DFT results

cubic Cs3RbTe (Pm-3m, no. 221) was studied in r2SCAN+rVV10, where its average volume per atom equals 84.6 A^3/atom.
tetragonal Sc5Co4Ga (P4/mmm, no. 123) was studied in PBEsol, where its average volume per atom equals 15.3 A^3/atom.
Within PBEsol, orthorhombic Mn5Fe (Amm2, no. 38) is found to have an average volume per atom of 10.2 A^3/atom.
Within r2SCAN, YSc2GaN (P4/mmm) is found to have an average volume per atom of 18.2 A^3/atom.
Within SCAN+rVV10, rhombohedral Hg5SSeTe3 (R3m, no. 160) is found to have an average volume per atom of 31.1 A^3/atom.
Within r2SCAN, triclinic CeTi14Sn4TcO40 (P-1, no. 2) is found to have an average volume per atom of 11.1 A^3/atom.
Within r2SCAN, Ca12MgPd5 (Immm) is found to have an average volume per atom of 29.6 A^3/atom.
Within Tersoff (force field), zinc-blende SiGe (-1.2% isotropic strain within the (110) plane) is found to have an average volume per atom of 20.9 A^3/atom.
Within MACE-MPA-0 (machine-learned potential), monoclinic InGaAl2N4 (C2/m, no. 12) (at a pressure of 12 GPa) is found to have an average volume per atom of 9.5 A^3/atom.
trigonal Ir5NiCu4 (P3m1, no. 156) was studied in r2SCAN, where its average volume per atom equals 13.1 A^3/atom.
monoclinic Rb3LaF6 (C2/m, no. 12) was studied in r2SCAN, where its average volume per atom equals 22.7 A^3/atom.
orthorhombic Co2RhNi2Al5 (Amm2, no. 38) (-0.5% isotropic strain within the (010) plane) was studied in r2SCAN, where its average volume per atom equals 11.8 A^3/atom.
CsRbAg2Br4 (P4/mmm) was studied in r2SCAN+rVV10, where its average volume per atom equals 33.3 A^3/atom.
Within revPBE, tetragonal Li2PbGeS4 (I-42m, no. 121) is found to have an average volume per atom of 22.1 A^3/atom.
Within r2SCAN+rVV10, Ag4Bi3GeTe8 (R-3m) is found to have an average volume per atom of 28.0 A^3/atom.
monoclinic Fe2GaVO6 (P2_1/m, no. 11) was studied in r2SCAN+U, where its average volume per atom equals 11.0 A^3/atom.
Within r2SCAN, monoclinic FeNi2 (C2/m, no. 12) is found to have an average volume per atom of 11.0 A^3/atom.
Ba4Pt2AuZn (P-6m2) (+1.6% biaxial strain in the (11-20) plane) was studied in r2SCAN, where its average volume per atom equals 40.3 A^3/atom.
Mn2Fe (I4/mmm) was studied in r2SCAN, where its average volume per atom equals 13.0 A^3/atom.
Within PBEsol, Hf3NbCN3 (Amm2) (-0.5% biaxial strain in the (001) plane) is found to have an average volume per atom of 11.3 A^3/atom.
Within r2SCAN+rVV10, orthorhombic Y4InSe3 (Cmmm, no. 65) is found to have an average volume per atom of 25.2 A^3/atom.
cubic ReBe22 (Fd-3m, no. 227) was studied in r2SCAN, where its average volume per atom equals 8.2 A^3/atom.
monoclinic CoPdB2 (P2_1/c, no. 14) (+2% strain applied along the [010] axis) was studied in PBEsol, where its average volume per atom equals 8.9 A^3/atom.
monoclinic Sr2PdGe2 (C2/m, no. 12) was studied in r2SCAN, where its average volume per atom equals 25.9 A^3/atom.